Calculated properties

1. CsKSnF6 (space group P312): r2SCAN cell volume V 205.5 Å³, number of formula units Z 1